{"formula": "Mn₄TaS₈", "sg": "R3m", "case": "double counting: fixed, kelvin: 600", "xc": "PBEsol+DMFT at 600 K with a fixed double counting, paramagnetic", "DMFT bandgap Eg in the PM phase [eV]": 0.0, "maximum persistent local magnetic moment along one axis in the paramagnetic state (DMFT) [Bohr magnetons]": 4.3, "largest unscreened (instantaneous) local moment along one axis within DMFT [Bohr magnetons]": 4.37}
{"formula": "ThMn2GeC", "sg": "Cmcm", "case": "double counting: fixed, kelvin: 600", "xc": "PBEsol+DMFT at 600 K with a fixed double counting, paramagnetic", "DMFT bandgap Eg in the PM phase [eV]": 0.0, "maximum persistent local magnetic moment along one axis in the paramagnetic state (DMFT) [Bohr magnetons]": 2.2, "largest unscreened (instantaneous) local moment along one axis within DMFT [Bohr magnetons]": 2.82}
{"formula": "Li₂Fe₃Ni₉P₇", "sg": "P-6", "case": "double counting: fixed, kelvin: 600", "xc": "PBEsol+DMFT at 600 K with a fixed double counting, paramagnetic", "DMFT bandgap Eg in the PM phase [eV]": 0.0, "mass enhancement m*/m from DFT+DMFT": 1.8, "γ per formula unit (DMFT) [mJ/(mol K²)]": 65.8, "maximum persistent local magnetic moment along one axis in the paramagnetic state (DMFT) [Bohr magnetons]": 0.9, "largest unscreened (instantaneous) local moment along one axis within DMFT [Bohr magnetons]": 1.93}
{"formula": "NiPd2Cu", "sg": "P4/nmm", "case": "double counting: fixed, kelvin: 600", "xc": "PBEsol+DMFT at 600 K with a fixed double counting, paramagnetic", "DMFT bandgap Eg in the PM phase [eV]": 0.0, "mass enhancement m*/m from DFT+DMFT": 2.2, "γ per formula unit (DMFT) [mJ/(mol K²)]": 38.9, "maximum persistent local magnetic moment along one axis in the paramagnetic state (DMFT) [Bohr magnetons]": 0.7, "largest unscreened (instantaneous) local moment along one axis within DMFT [Bohr magnetons]": 1.05}
{"formula": "KCo4S4", "sg": "I4/m", "case": "double counting: fixed, kelvin: 600", "xc": "PBEsol+DMFT at 600 K with a fixed double counting, paramagnetic", "DMFT bandgap Eg in the PM phase [eV]": 0.0, "mass enhancement m*/m from DFT+DMFT": 2.6, "γ per formula unit (DMFT) [mJ/(mol K²)]": 69.3, "maximum persistent local magnetic moment along one axis in the paramagnetic state (DMFT) [Bohr magnetons]": 1.1, "largest unscreened (instantaneous) local moment along one axis within DMFT [Bohr magnetons]": 1.77}
{"formula": "NaNi2O4", "sg": "C2/m", "case": "double counting: following, kelvin: 600", "xc": "PBEsol+DMFT at 600 K, paramagnetic", "DMFT bandgap Eg in the PM phase [eV]": 0.0, "mass enhancement m*/m from DFT+DMFT": 1.9, "γ per formula unit (DMFT) [mJ/(mol K²)]": 41.2, "maximum persistent local magnetic moment along one axis in the paramagnetic state (DMFT) [Bohr magnetons]": 0.5, "largest unscreened (instantaneous) local moment along one axis within DMFT [Bohr magnetons]": 1.27}
{"formula": "Cr₃Ni₂Si", "sg": "I4₁/a", "case": "double counting: fixed, kelvin: 600", "xc": "PBEsol+DMFT at 600 K with a fixed double counting, paramagnetic", "DMFT bandgap Eg in the PM phase [eV]": 0.0, "maximum persistent local magnetic moment along one axis in the paramagnetic state (DMFT) [Bohr magnetons]": 3.6, "largest unscreened (instantaneous) local moment along one axis within DMFT [Bohr magnetons]": 3.81}
{"formula": "L12 TiCo₃", "case": "double counting: fixed, kelvin: 600", "xc": "PBEsol+DMFT at 600 K with a fixed double counting, paramagnetic", "DMFT bandgap Eg in the PM phase [eV]": 0.0, "mass enhancement m*/m from DFT+DMFT": 1.6, "γ per formula unit (DMFT) [mJ/(mol K²)]": 23.1, "maximum persistent local magnetic moment along one axis in the paramagnetic state (DMFT) [Bohr magnetons]": 0.3, "largest unscreened (instantaneous) local moment along one axis within DMFT [Bohr magnetons]": 1.48}
{"formula": "CrB-type YCo", "xc": "PBEsol+DMFT at 600 K with a fixed double counting, paramagnetic", "DMFT bandgap Eg in the PM phase [eV]": 0.0, "mass enhancement m*/m from DFT+DMFT": 1.4, "γ per formula unit (DMFT) [mJ/(mol K²)]": 6.9, "largest unscreened (instantaneous) local moment along one axis within DMFT [Bohr magnetons]": 1.47, "maximum persistent local magnetic moment along one axis in the paramagnetic state (DMFT) [Bohr magnetons]": 0.3}
{"formula": "MnNi₆CuH₂", "sg": "Fm-3m", "case": "double counting: fixed, kelvin: 600", "xc": "PBEsol+DMFT at 600 K with a fixed double counting, paramagnetic", "DMFT bandgap Eg in the PM phase [eV]": 0.0, "maximum persistent local magnetic moment along one axis in the paramagnetic state (DMFT) [Bohr magnetons]": 3.7, "largest unscreened (instantaneous) local moment along one axis within DMFT [Bohr magnetons]": 3.84}
{"formula": "LiMn₈Ge₃", "sg": "Imm2", "case": "double counting: fixed, kelvin: 600", "xc": "PBEsol+DMFT at 600 K with a fixed double counting, paramagnetic", "DMFT bandgap Eg in the PM phase [eV]": 0.0, "maximum persistent local magnetic moment along one axis in the paramagnetic state (DMFT) [Bohr magnetons]": 3.2, "largest unscreened (instantaneous) local moment along one axis within DMFT [Bohr magnetons]": 3.47}
{"formula": "BaMn₂O₃", "sg": "Immm", "case": "double counting: following, kelvin: 600", "xc": "PBEsol+DMFT at 600 K, paramagnetic", "DMFT bandgap Eg in the PM phase [eV]": 2.7, "maximum persistent local magnetic moment along one axis in the paramagnetic state (DMFT) [Bohr magnetons]": 4.8, "largest unscreened (instantaneous) local moment along one axis within DMFT [Bohr magnetons]": 4.82}
{"formula": "CsNi3Se4", "sg": "P6/mmm", "case": "double counting: fixed, kelvin: 600", "xc": "PBEsol+DMFT at 600 K with a fixed double counting, paramagnetic", "DMFT bandgap Eg in the PM phase [eV]": 0.0, "mass enhancement m*/m from DFT+DMFT": 1.3, "γ per formula unit (DMFT) [mJ/(mol K²)]": 14.6, "maximum persistent local magnetic moment along one axis in the paramagnetic state (DMFT) [Bohr magnetons]": 0.2, "largest unscreened (instantaneous) local moment along one axis within DMFT [Bohr magnetons]": 1.00}
{"formula": "YMn₃O₆", "sg": "Pban", "case": "double counting: following, kelvin: 600", "xc": "PBEsol+DMFT at 600 K, paramagnetic", "DMFT bandgap Eg in the PM phase [eV]": 1.7, "maximum persistent local magnetic moment along one axis in the paramagnetic state (DMFT) [Bohr magnetons]": 3.9, "largest unscreened (instantaneous) local moment along one axis within DMFT [Bohr magnetons]": 3.98}
{"formula": "Mn₂Co₄GaAs", "sg": "P4/mmm", "case": "double counting: fixed, kelvin: 600", "xc": "PBEsol+DMFT at 600 K with a fixed double counting, paramagnetic", "DMFT bandgap Eg in the PM phase [eV]": 0.0, "maximum persistent local magnetic moment along one axis in the paramagnetic state (DMFT) [Bohr magnetons]": 3.4, "largest unscreened (instantaneous) local moment along one axis within DMFT [Bohr magnetons]": 3.60}
{"formula": "MnSe", "sg": "P4/nmm", "case": "double counting: following, kelvin: 600", "experimental value": "MnSe (NaCl type, Fm-3m): band gap 2.5 eV", "xc": "PBEsol+DMFT at 600 K, paramagnetic", "DMFT bandgap Eg in the PM phase [eV]": 2.4, "maximum persistent local magnetic moment along one axis in the paramagnetic state (DMFT) [Bohr magnetons]": 4.7, "largest unscreened (instantaneous) local moment along one axis within DMFT [Bohr magnetons]": 4.76}